When triclinic ScPSe<sub>2</sub>S<sub>2</sub> in #2 is calculated with r²SCAN+rVV10, the ω<sub>max</sub> is 556 cm⁻¹, the highest LO phonon frequency at Γ is 555 cm⁻¹, the average phonon frequency is 229 cm⁻¹, the T<sub>D</sub> derived from the average phonon frequency is 439 K, the maximum phonon gap is 119 cm⁻¹ and the vibrational zero-point energy is 42.6 meV/atom.
When trigonal Am<sub>2</sub>O<sub>2</sub>S in #164 is calculated with r2SCAN, the DOS at the Fermi level (SOC included) is 0.88 per eV per atom.
When CrTaO4 in Cmmm is calculated with r²SCAN+U, the size of the Ta NMR quadrupolar coupling C<sub>Q</sub> is 1771 MHz and the Ta NQR frequency ν<sub>NQR</sub> (highest line) is 340 MHz.
When orthorhombic Rh<sub>2</sub>MgY<sub>6</sub> in #71 is calculated with r2SCAN, the λ at the reflectance dip is 720 nm and the reflectance at the local minimum of the reflection spectrum is 53 %.
We ran r²SCAN+rVV10 on monoclinic Nb<sub>5</sub>S<sub>8</sub> in #12 and found that its density of states at the Fermi level is 0.26 per eV per atom.
When wolframite-type ScTaO4 in P2/c is calculated with r2SCAN, the mass per unit volume is 6.89 g/cm^3 and the atomization energy per atom is 7.37 eV atom⁻¹.
When KTlSr2Br6 in R3 is calculated with r²SCAN+rVV10 shifted to the HSE06 gap, the RI (long-wavelength limit) is 1.75, the high-frequency dielectric constant is 3.08, the 589 nm refractive index is 1.79, the double refraction at long wavelengths is 0.022, the birefringence at 589 nm is 0.025 and the reciprocal dispersive power is 28.
We ran r2SCAN on tetragonal Bi<sub>2</sub>PtFeHf<sub>2</sub> in #122 and found that its magnetic moment per atom is 0.00 μ_B/atom.
When monoclinic Pt<sub>2</sub>SnMoSe<sub>8</sub> in #10 is calculated with rVV10, the bulk modulus is 46 GPa.
When CaNiIn2 in Cmcm is calculated with r2SCAN (remark: metallic, and in good metals electrons carry most of the heat), the electron thermal conductivity k<sub>e</sub> at 300 K (WF law) is 49 W/(m·K), the K/μ is 1.83, the longitudinal speed of sound is 4.15 km/s, the transverse elastic wave velocity v<sub>t</sub> is 2.33 km/s, the average sound speed v<sub>avg</sub> is 2.59 km/s, the Debye temp. is 278 K and the glass limit of κ<sub>lat</sub> is 0.64 W/(m·K).
When tetragonal RuSi in #129 is calculated with MS2, the cell volume per atom is 13.1 Å^3/atom.
We ran r2SCAN on tetragonal Ir<sub>3</sub>RhY<sub>4</sub> in #123 and found that its λ at the reflectance dip is 480 nm and its reflectance at the local minimum of the reflection spectrum is 30 %.